With r²SCAN, we obtain for FeNi3 (space group C2/m) a ΔH<sub>f</sub> of -0.05 eV/atom. Calculations on NaInSi2O6 (space group C2/c) with r²SCAN yield a ΔH<sub>f</sub> of -2.64 eV/atom. Calculations on C6H14S2Te (space group P-1) with r2SCAN+rVV10 yield a ΔH<sub>f</sub> of -0.16 eV/atom. Calculations on Fe2CrAl (space group P4mm) with r²SCAN yield a ΔH<sub>f</sub> of 0.03 eV/atom. Calculations on CoPV (space group Pnma) with r²SCAN yield a ΔH<sub>f</sub> of -0.84 eV/atom. Calculations on I<sub>2</sub>PbY<sub>2</sub> (space group P-3m1) with r2SCAN+rVV10 yield a ΔH<sub>f</sub> of -1.26 eV/atom. With GGA-PBEsol, we obtain for YbNi2Si2 (space group I4/mmm) a ΔH<sub>f</sub> of -0.78 eV/atom. With r²SCAN, we obtain for BaLaSc6Au8Ge8 (space group P3) a ΔH<sub>f</sub> of -0.76 eV/atom. Calculations on Sc2SbTe (space group P63/mmc) with r²SCAN yield a ΔH<sub>f</sub> of -1.27 eV/atom. With r²SCAN, we obtain for NbO<sub>12</sub>Sc<sub>6</sub> (space group R-3) a ΔH<sub>f</sub> of -3.53 eV/atom. Calculations on Ag<sub>2</sub>F<sub>5</sub>OSb (space group Imm2) with r²SCAN yield a ΔH<sub>f</sub> of -1.75 eV/atom. Calculations on Cd4ZnSTe4 (space group R3m) with PET-MAD-S 1.6 (machine-learned potential) yield a ΔH<sub>f</sub> of -0.60 eV/atom. Calculations on Sc<sub>4</sub>Zn<sub>5</sub>Zr (space group P4/mmm) with BEEF-vdW yield a ΔH<sub>f</sub> of -0.35 eV/atom. Calculations on In2Ga (space group I4/mcm) with r²SCAN yield a ΔH<sub>f</sub> of 0.04 eV/atom. With r²SCAN, we obtain for Be6Si4CO12 (space group I-43m) a ΔH<sub>f</sub> of -2.71 eV/atom. With optPBE-vdW, we obtain for zinc diphosphide (ZnP<sub>2</sub>) (space group R3m) a ΔH<sub>f</sub> of 0.18 eV/atom. As measured, ZnP2 (phase not stated) has a formation enthalpy of -101.7 kJ/mol (298 K). Calculations on Mg2Cu3In (space group P63/mmc) with r²SCAN yield a ΔH<sub>f</sub> of -0.13 eV/atom. Calculations on BrCsI (space group Cm) with HSE (remark: doubtful: it includes the strain energy of another functional's geometry) yield a ΔH<sub>f</sub> of -1.28 eV/atom. With r²SCAN, we obtain for Pd<sub>2</sub>Sc<sub>2</sub>Sn (space group P4/mbm) a ΔH<sub>f</sub> of -0.90 eV/atom. Calculations on Mo<sub>5</sub>Nb (space group Cmmm) with r²SCAN yield a ΔH<sub>f</sub> of -0.06 eV/atom. With r²SCAN, we obtain for F<sub>3</sub>O<sub>3</sub>Ru<sub>2</sub> (space group R-3) a ΔH<sub>f</sub> of -1.49 eV/atom. Calculations on Cu<sub>5</sub>MnSb (space group P4/mmm) with r²SCAN yield a ΔH<sub>f</sub> of 0.09 eV/atom. With MACE-MPA-0 (machine-learned potential), we obtain for Mo<sub>2</sub>STe<sub>7</sub>V<sub>2</sub> (space group P3m1) (remark: doubtful: it includes the strain energy of another functional's geometry) a ΔH<sub>f</sub> of -0.36 eV/atom. Calculations on O<sub>7</sub>PbPdPr<sub>2</sub> (space group Imma) with r²SCAN yield a ΔH<sub>f</sub> of -2.13 eV/atom. Calculations on Co<sub>4</sub>Fe<sub>4</sub>Pt (space group Imm2) with PET-OMat-S (machine-learned potential) yield a ΔH<sub>f</sub> of -0.01 eV/atom. Calculations on ordered Si<sub>0.5</sub>Ge<sub>0.125</sub>Sn<sub>0.375</sub> (space group P-43m) with BLYP yield a ΔH<sub>f</sub> of 0.16 eV/atom. With GGA-PBEsol, we obtain for β-nickel monoaluminide a ΔH<sub>f</sub> of -0.67 eV/atom. Measurements on it find a formation enthalpy of -28.3 kcal/mol (CsCl type, 298 K). With r²SCAN, we obtain for B<sub>4</sub>MnZr (space group P6/mmm) a ΔH<sub>f</sub> of -0.67 eV/atom. Calculations on In3AlP2As2 (space group Pmm2) with HSE (remark: doubtful: it includes the strain energy of another functional's geometry) yield a ΔH<sub>f</sub> of -0.41 eV/atom. Calculations on Pb<sub>2</sub>S<sub>3</sub>Sn<sub>2</sub>Te (space group Pmmm) with MACE-MPA-0 (machine-learned potential) yield a ΔH<sub>f</sub> of -0.41 eV/atom. With r²SCAN, we obtain for MnScSn<sub>2</sub> (space group Pbam) a ΔH<sub>f</sub> of -0.39 eV/atom. Calculations on rock-salt silver monochloride with PBE+D3 yield a ΔH<sub>f</sub> of -0.48 eV/atom. When it is measured, the formation enthalpy is -30.11 kcal/mol, or -0.6528 eV/atom (298 K).